Crystal  Space group  System  Theory  4-phonon to total scattering rate ratio τ_4ph⁻¹/τ_tot⁻¹ for heat-carrying modes (phonon BTE, r2SCAN+U, 300 K) [%]  Mean free path at which the normalized cumulative κph reaches 0.5 at 300 K in r²SCAN+U BTE calculations [nm]
Fe2Ga2As2O9  Pbam  temperature: 300  r2SCAN+U  7.0  63.7
MoO2F  P6_3/m  temperature: 300  r2SCAN+U  21.1  31.8
Na2NiSnO4  C2/m  temperature: 300  r2SCAN+U  4.4  35.9